Simulation summary

With r2SCAN+rVV10, we obtain for Y$_{3}$BiS$_{6}$ (yttrium bismuth sulfide) (space group R$\bar{3}$) (calculated at 600 K) a 50% thermal conductivity accumulation frequency at 100 nm grain size of 39 cm^-1 and a 90% thermal conductivity accumulation frequency at 100 nm grain size of 130 cm^-1.

With r2SCAN+U, we obtain for ZnMnIrO$_{6}$ (zinc manganese iridium oxide) (space group P$\bar{3}$1c) (calculated at 300 K) a frequency below which phonons contribute 50% of κ$_{L}$ of 65 cm^-1 and a frequency below which phonons contribute 90% of κ$_{L}$ of 132 cm^-1.

With r2SCAN+rVV10, we obtain for CsYTe$_{2}$ (cesium yttrium telluride) (space group R$\bar{3}$m) a volume of 38.9 Å³/atom.

Calculations on As$_{2}$S$_{2}$Se (space group R$\bar{3}$m) with PET-OMat-S+D3(BJ) (machine-learned potential) yield an incompressibility of 32 GPa.

With DFT-r2SCAN, we obtain for Zn$_{2}$(SeO$_{3}$)F$_{2}$ (space group Pnma) a mean atoms-in-molecules (AIM) basin volume for Zn of 8.8 Å^3, a mean atoms-in-molecules (AIM) basin volume for Se of 14.2 Å^3, a mean atoms-in-molecules (AIM) basin volume for O of 13.1 Å^3 and a mean atoms-in-molecules (AIM) basin volume for F of 12.5 Å^3.

With DFT-r2SCAN, we obtain for RhGa2Al6 (space group P-62m) a resistivity–mean free path product along the worst axis of 20.8 ×10⁻¹⁶ Ω m².

With DFT-r2SCAN, we obtain for K$_{5}$La$_{4}$Si$_{4}$O$_{16}$F (space group I$\bar{4}$) a closest Si–O contact distance of 1.63 Å, a closest La–O contact distance of 2.45 Å, a closest K–O contact distance of 2.60 Å, a closest La–F contact distance of 2.75 Å and a closest K–F contact distance of 2.77 Å.

With r2SCAN + spin-orbit coupling, we obtain for CdZn$_{3}$Te$_{4}$ (cadmium zinc telluride) (space group P$\bar{4}$3m) an intrinsic carrier concentration n$_{i}$ at T = 900 K of 4.6e+15 per cm³.